DFT results

| Compound | Symmetry | Functional | Imaginary dielectric function ε2 (interband only) at 0.5 eV | Imaginary dielectric function ε2 (interband only) at 0.75 eV | Imaginary dielectric function ε2 (interband only) at 1 eV | Imaginary dielectric function ε2 (interband only) at 1.25 eV | Imaginary dielectric function ε2 (interband only) at 1.5 eV | Imaginary dielectric function ε2 (interband only) at 2 eV |
|---|---|---|---|---|---|---|---|---|
| Ca2AgAu3 | Cm | DFT-r2SCAN | 64 | 32 | 14 | 12 | 12 | 14 |